Computed values

Within r2SCAN+rVV10, strontium bismuth sulfide (SrBiS3) [P212121] is found to have a calculated lowest direct bandgap including spin-orbit interaction of 0.70 eV.
A boron substitutional on carbon (next to 2 Hf and 4 Ta) in hafnium tantalum carbide (HfTa4C5) [I4/m] (on 1 of 15 sublattice sites) was studied in WC, where its electronic DOS in a window of about ±0.4 eV centered on the Fermi energy equals 0.296 states/eV per atom.
Within r²SCAN, the (11-20) surface of Pr3WO6(BO3) [P63] (ending in Pr over Pr and 2 O, from the bulk band edges) (remark: 4f levels left out) is found to have an E_vac − E_VBM of 5.29 eV.
Within r²SCAN, LiGe3P3 [Pmc21] is found to have a K/G of 1.61, a longitudinal sound velocity of 4.37 km/s, a transverse sound velocity of 2.55 km/s, a mean sound speed of 2.83 km/s, a Debye temperature θD of 306 K and a minimum lattice thermal conductivity of 0.70 W m⁻¹ K⁻¹.
Within r²SCAN, the (10-10) face of titanium aluminum nitride (Ti2AlN) [P63/mmc] is found to have a surface energy per unit area of 1.87 J m⁻².
Within r2SCAN+rVV10, La6Sn2GeTe3 [C2/m] is found to have an electric field gradient (EFG) Vzz at tin nuclei of -1.47 ×10²¹ V/m², an EFG asymmetry (Sn) of 0.33, an electric field gradient (EFG) Vzz at germanium nuclei of 1.09 ×10²¹ V/m², an EFG asymmetry (Ge) of 0.33, a magnitude of e²qQ/h at the Ge site of 5.16 MHz and a maximum germanium nuclear quadrupole resonance (NQR) frequency of 0.852 MHz.
Within r2SCAN+U, neptunium molybdenum oxide (NpMo2O6) [P42/mnm] is found to have a Np spin moment magnitude (with SOC) of 1.61 μ_B, a Mo spin moment magnitude (with SOC) of 1.61 μ_B and a net spin magnetic moment including spin–orbit interaction of 6.91 μB per formula unit.
TiCu5Au6 [Immm] was studied in r²SCAN, where its ε′(633 nm) equals -16 and its Im(ε) at 633 nm equals 31.
Within r2SCAN+rVV10, C8H16Cl2S2Se [C2/c] is found to have a C 2p electron count per atom (filled states) of 3.2, a H 1s electron count per atom (filled states) of 0.7, a VBM-referenced center of mass of the occupied H 1s partial DOS of -5.57 eV, a Se 4p electron count per atom (filled states) of 3.7, a S 3p electron count per atom (filled states) of 3.9 and a Cl 3p electron count per atom (filled states) of 5.5.
Within r²SCAN, Co2PdGa3 intermetallic [P4/mmm] is found to have a Co 3d partial density of states at the Fermi level per eV per Co atom of 0.54, a Pd 4d partial density of states at the Fermi level per eV per Pd atom of 0.22, a Ga 4s partial density of states at the Fermi level per eV per Ga atom of 0.030 and a Ga 4p partial density of states at the Fermi level per eV per Ga atom of 0.19.
Within PET-OMat-S+D3(BJ) (machine-learned potential), ScGeTe3 [P-31m] is found to have a lowest zone-centre optic mode frequency (negative when imaginary) of 51.29 cm⁻¹.
Ti4ZnC2P [P-6m2] was studied in optB86b-vdW, where its cell volume per atom equals 13.1 Å³/atom.
Within HSE06, monoclinic Ga2Se3 (+1% [010] uniaxial strain, lateral dimensions fixed) is found to have a calculated electronic band gap of 2.12 eV. Experimentally, unstrained Ga2Se3 (β, Cc) has a band gap of 1.96 eV (300 K, indirect, electroabsorption).
Within r²SCAN, Mg5IrAg intermetallic [P4/mmm] is found to have a shear elastic modulus of 30.5 GPa, a Young's modulus of elasticity of 79.1 GPa, a Poisson's ratio of 0.30, a calculated density of 5.11 g/cm^3, a bulk modulus B of 64.8 GPa and an A^U of 0.73.
Within r²SCAN, HfZr6Bi2 intermetallic [P-62m] is found to have a R at λ = 450 nm of 46 %, a R at λ = 550 nm of 53 %, a R at λ = 633 nm of 58 % and a R at λ = 650 nm of 59 %.
A dilute Ba solute on Co's site in Co2B [I4/mcm] was studied in r²SCAN, where its solution energy E_sol at solute saturation equals 9.17 eV and its volume change equals 18.2 Å³ per solute atom.